{"formula": "tetragonal Ti-Co-Au compound Ti₅Co₄Au", "sg": "P4/mmm, No. 123", "xc": "r2SCAN meta-GGA", "energy above hull [meV/atom]": 34, "cohesive energy [eV/atom]": 4.96, "states at Fermi level [per eV per atom]": 0.64, "unenhanced Sommerfeld coefficient [mJ/(mol K²)]": 15.1, "density [g/cm³]": 7.94, "formation energy with spin-orbit coupling [eV/atom]": -0.395}
{"formula": "monoclinic Mg-Ga-Al compound Mg₅Ga₅Al₂", "sg": "C2/m, No. 12", "xc": "r2SCAN meta-GGA", "energy above hull [meV/atom]": 73, "cohesive energy [eV/atom]": 2.57, "states at Fermi level [per eV per atom]": 0.32, "unenhanced Sommerfeld coefficient [mJ/(mol K²)]": 9.1, "density [g/cm³]": 3.85}
{"formula": "orthorhombic ScSbO₄", "sg": "Cmmm, No. 65", "xc": "r2SCAN meta-GGA", "lowest optical phonon at the zone centre (negative if imaginary) [cm⁻¹]": 122.9, "mean linear thermal expansion coefficient at 300 K [10⁻⁶/K]": 3.625, "mean Grüneisen parameter at 300 K": 0.808, "heat capacity at constant pressure at 300 K [J/(mol K)]": 109.44, "entropy at 298.15 K [J/(mol K)]": 97.32}
{"formula": "rhombohedral Zr-Ir-Zn compound Zr₂IrZn₁₆", "sg": "R3m, No. 160", "xc": "r2SCAN meta-GGA", "energy above hull [meV/atom]": 36, "cohesive energy [eV/atom]": 2.44, "states at Fermi level [per eV per atom]": 0.25, "unenhanced Sommerfeld coefficient [mJ/(mol K²)]": 11.2, "density [g/cm³]": 8.45, "formation energy with spin-orbit coupling [eV/atom]": -0.222}
{"formula": "monoclinic TiMo₂CN₂", "sg": "Cm, No. 8", "xc": "PBEsol+DMFT", "electronic heat capacity coefficient γ [mJ/(mol K²)]": 2.466}
{"formula": "monoclinic Mg-Hf-Au compound MgHfAu₄", "sg": "C2/m, No. 12", "xc": "r2SCAN meta-GGA", "energy above hull [meV/atom]": 0.0, "cohesive energy [eV/atom]": 4.21, "states at Fermi level [per eV per atom]": 0.30, "unenhanced Sommerfeld coefficient [mJ/(mol K²)]": 4.26, "density [g/cm³]": 15.25, "formation energy with spin-orbit coupling [eV/atom]": -0.601}
{"formula": "trigonal Y₃ScC₂Te₂", "sg": "P3m1, No. 156", "xc": "r2SCAN meta-GGA", "energy above hull [meV/atom]": 38, "cohesive energy [eV/atom]": 5.58, "states at Fermi level [per eV per atom]": 0.12, "unenhanced Sommerfeld coefficient [mJ/(mol K²)]": 2.24, "density [g/cm³]": 5.73, "formation energy with spin-orbit coupling [eV/atom]": -1.053}
{"formula": "SrLaN4", "sg": "C2", "xc": "r2SCAN meta-GGA", "energy above hull [meV/atom]": 23, "cohesive energy [eV/atom]": 4.97, "states at Fermi level [per eV per atom]": 0.48, "unenhanced Sommerfeld coefficient [mJ/(mol K²)]": 6.84, "density [g/cm³]": 5.23}
{"formula": "cubic neptunium telluride (Np₃Te₄)", "sg": "I-43d, No. 220", "xc": "r2SCAN+rVV10", "energy above hull [meV/atom]": 0.0, "cohesive energy [eV/atom]": 4.89, "states at Fermi level [per eV per atom]": 0.56, "unenhanced Sommerfeld coefficient [mJ/(mol K²)]": 9.24, "density [g/cm³]": 9.63, "formation energy with spin-orbit coupling [eV/atom]": -1.244}
{"formula": "orthorhombic palladium phosphide (Pd₇P)", "sg": "Aea2, No. 41", "xc": "r2SCAN meta-GGA", "energy above hull [meV/atom]": 64, "cohesive energy [eV/atom]": 4.24, "states at Fermi level [per eV per atom]": 0.52, "unenhanced Sommerfeld coefficient [mJ/(mol K²)]": 9.84, "density [g/cm³]": 10.81}
{"formula": "tetragonal calcium iron nickel silicide (CaFeNiSi₂)", "sg": "I-4m2, No. 119", "case": "-1% biaxial strain in the (001) plane", "xc": "PBEsol+DMFT", "electronic heat capacity coefficient γ [mJ/(mol K²)]": 6.480}
{"formula": "orthorhombic ordered Sn₀.₅Si₀.₅O₂", "sg": "Cmmm, No. 65", "xc": "DFT-LDA", "lowest optical phonon at the zone centre (negative if imaginary) [cm⁻¹]": 134.5, "mean linear thermal expansion coefficient at 300 K [10⁻⁶/K]": 3.752, "mean Grüneisen parameter at 300 K": 1.009, "heat capacity at constant pressure at 300 K [J/(mol K)]": 50.46, "entropy at 298.15 K [J/(mol K)]": 41.43}
{"formula": "tetragonal Sc-Ir-Ag compound Sc₄IrAg₃", "sg": "P4/mmm, No. 123", "xc": "r2SCAN meta-GGA", "energy above hull [meV/atom]": 27, "cohesive energy [eV/atom]": 4.46, "states at Fermi level [per eV per atom]": 0.72, "unenhanced Sommerfeld coefficient [mJ/(mol K²)]": 13.68, "density [g/cm³]": 7.59, "formation energy with spin-orbit coupling [eV/atom]": -0.475}
{"formula": "tetragonal Pu₄Cl₅F₄", "sg": "I4/m, No. 87", "xc": "r2SCAN+U", "energy above hull [meV/atom]": 0.0, "states at Fermi level [per eV per atom]": 0.86, "unenhanced Sommerfeld coefficient [mJ/(mol K²)]": 26.3, "density [g/cm³]": 7.89, "states at Fermi level with spin-orbit coupling [per eV per atom]": 0.89}
{"formula": "monoclinic strontium gold nitride (Sr₆Au₃N)", "sg": "P2₁/c, No. 14", "xc": "r2SCAN meta-GGA", "energy above hull [meV/atom]": 47, "cohesive energy [eV/atom]": 3.25, "states at Fermi level [per eV per atom]": 0.43, "unenhanced Sommerfeld coefficient [mJ/(mol K²)]": 10.1, "density [g/cm³]": 5.99, "formation energy with spin-orbit coupling [eV/atom]": -0.669}
{"formula": "orthorhombic La-Pd-Ag-Zn compound La₂PdAgZn₄", "sg": "Amm2, No. 38", "xc": "r2SCAN meta-GGA", "energy above hull [meV/atom]": 22, "cohesive energy [eV/atom]": 3.05, "states at Fermi level [per eV per atom]": 0.47, "unenhanced Sommerfeld coefficient [mJ/(mol K²)]": 8.80, "density [g/cm³]": 7.73}
{"formula": "tetragonal manganese rhodium gold nitride (Mn₂RhAuN)", "sg": "P4/mmm, No. 123", "xc": "r2SCAN meta-GGA", "energy above hull [meV/atom]": 1, "cohesive energy [eV/atom]": 4.44, "states at Fermi level [per eV per atom]": 0.40, "unenhanced Sommerfeld coefficient [mJ/(mol K²)]": 4.75, "density [g/cm³]": 10.78, "formation energy with spin-orbit coupling [eV/atom]": -0.422}
{"formula": "tetragonal Zr-Mo-Pt compound Zr₃MoPt₂", "sg": "P4/mmm, No. 123", "xc": "PBEsol+DMFT", "electronic heat capacity coefficient γ [mJ/(mol K²)]": 12.390}
{"formula": "trigonal copper palladium telluride (CuPdTe₂)", "sg": "P-3m1, No. 164", "xc": "r2SCAN, harmonic, at constant volume", "harmonic heat capacity at 298 K by r2SCAN [J/(mol K)]": 97.6}
{"formula": "trigonal calcium palladium tin phosphide (Ca₃Pd₄Sn₂P₂)", "sg": "P-3m1, No. 164", "xc": "r2SCAN meta-GGA", "energy above hull [meV/atom]": 88, "cohesive energy [eV/atom]": 4.12, "states at Fermi level [per eV per atom]": 0.23, "unenhanced Sommerfeld coefficient [mJ/(mol K²)]": 5.8, "density [g/cm³]": 6.27, "formation energy with spin-orbit coupling [eV/atom]": -0.847}
{"formula": "cubic Ti-Re-Ir compound Ti₂ReIr", "sg": "Fm-3m, No. 225", "xc": "r2SCAN, harmonic, at constant volume", "harmonic heat capacity at 298 K by r2SCAN [J/(mol K)]": 90.8}
{"formula": "normal spinel dimagnesium titanate (Mg2TiO4)", "xc": "r2SCAN, harmonic", "ratio of the lowest phonon gap's upper edge to its lower (1 if there is no gap) by r2SCAN": 1.11, "zero-point energy by r2SCAN [meV per atom]": 76.2, "vibrational entropy at 298 K by r2SCAN [J/(mol K)]": 100.8, "observed": "standard entropy = 115 J/(mol K) (298 K)"}
{"formula": "monoclinic molybdenum rhenium sulfide (MoReS₄)", "sg": "C2/m, No. 12", "xc": "PBEsol+DMFT", "electronic heat capacity coefficient γ [mJ/(mol K²)]": 5.094}
{"formula": "V2Ir3Mg", "sg": "P4/mmm", "xc": "PBEsol+DMFT", "electronic heat capacity coefficient γ [mJ/(mol K²)]": 17.658}